[r2SCAN+rVV10] monoclinic La3SbTe2 (space group C2/c): lanthanum 5d density of states at the Fermi energy per eV per lanthanum atom = 0.74, lanthanum 4f density of states at the Fermi energy per eV per lanthanum atom = 0.16, antimony 5s density of states at the Fermi energy per eV per antimony atom = 0.003, antimony 5p density of states at the Fermi energy per eV per antimony atom = 0.094, tellurium 5s density of states at the Fermi energy per eV per tellurium atom = 0.003, tellurium 5p density of states at the Fermi energy per eV per tellurium atom = 0.062
[DFT-r2SCAN] orthorhombic Hf2ZnB2 (space group Cmmm): interband ε2 at 0.5 eV = 20, interband ε2 at 0.75 eV = 17, interband ε2 at 1 eV = 16, interband ε2 at 1.25 eV = 17, interband ε2 at 1.5 eV = 18, interband ε2 at 2 eV = 15
[r2SCAN+rVV10] monoclinic ordered Rb0.2K0.8Cl (space group C2/m): average partial charge on rubidium by Bader partitioning = 0.84 e, average partial charge on potassium by Bader partitioning = 0.85 e, average partial charge on chlorine by Bader partitioning = -0.85 e
[r2SCAN+rVV10] cubic PdSb4O6 (space group Fd-3m) (remark: with spin-orbit coupling): E_compound − E_competing phases = 51 meV/atom
[DFT-r2SCAN] ZrIr (space group Cmcm): RMS Fermi velocity vF,rms = 6.13 10⁵ m/s, plasma frequency along the a axis = 5.78 eV, plasma frequency for light polarized along b = 2.41 eV, ωp,c = 3.86 eV
[DFT-r2SCAN] tetragonal Zr2Rh (space group I4/mmm), spin-orbit: if heavy: ρ(300 K) for 8 nm × 8 nm wire (r2SCAN, SOC-corrected where applicable) = 44.8 uOhm cm
[DFT-PBEsol] trigonal Fe7Pd2 (space group P-3m1), in the Fe7Co2 lattice: ⟨dNN⟩ = 2.370 angstrom, average Pd-site bond length (8 nearest neighbors) = 2.444 angstrom
[r2SCAN+rVV10] triclinic RbYCuBr6 (space group P1): calculated smallest direct gap = 1.01 eV